Computed values

compound & symmetry & case & method & remark & result \\
\hline
hexagonal Cd1 Mg1 S3 Zn1 & P6_3mc, no. 186 & - & r2SCAN & - & volume per atom 23 Å3/atom \\
NbZr2Ru4Ge2Si2 & Immm & - & PET-OMAD-S (machine-learned potential) & - & volume per atom 15 Å3/atom \\
rhombohedral Hg1 P4 Te1 Tl4 & R3m, no. 160 & - & HSE06 & - & E_f 0.1 eV/atom \\
cubic Ag1 Cu1 Zn1 Zr1 & F-43m, no. 216 & - & r2SCAN & - & E_f -0.1 eV/atom \\
monoclinic Ca1 F4 Ni1 & C2/c, no. 15 & - & HSE06 & - & largest magnitude of the magnetisation integrated over one Ni-centred atomic sphere 1.73 μB \\
tetragonal La2 Ni4 P3 Sb1 & P-4m2, no. 115 & - & r2SCAN & - & imaginary part of the interband dielectric function at 0.5 eV 71; imaginary part of the interband dielectric function at 0.75 eV 33; imaginary part of the interband dielectric function at 1 eV 19; imaginary part of the interband dielectric function at 1.25 eV 18; imaginary part of the interband dielectric function at 1.5 eV 17; imaginary part of the interband dielectric function at 2 eV 15 \\
monoclinic Hg2 Mg3 Te6 Zn1 & Cm, no. 8 & using the Cd3Hg2ZnTe6 cell parameters & HSE06 & - & calculated lowest direct bandgap 1.561 eV \\
LuCuS2 & P3m1 & at 300 K & r2SCAN & - & 50% quantile of the κL-weighted phonon frequency distribution 38 1/cm; 90% quantile of the κL-weighted phonon frequency distribution 79 1/cm \\
orthorhombic Cu1 S1 Zr3 & Cmcm, no. 63 & - & r2SCAN & - & Zr 4d projected DOS at the Fermi level (states/eV per Zr atom) 1.30; Cu 3d projected DOS at the Fermi level (states/eV per Cu atom) 0.26; S 3p projected DOS at the Fermi level (states/eV per S atom) 0.054 \\
AuZn deposited on 3C-SiC(110) & - & - & r²SCAN with HSE06 band edges & this method failed its lab check & barrier height ΦBn 0.81 eV; barrier height ΦBp 1.41 eV \\
tetragonal Cu1 H1 Mg1 Pd2 & P4/mmm, no. 123 & - & r2SCAN & - & E_f -0.4 eV/atom \\
trigonal In9 Ni5 Pd1 & P31m, no. 157 & - & BEEF-vdW & - & calculated band gap 0.0 eV \\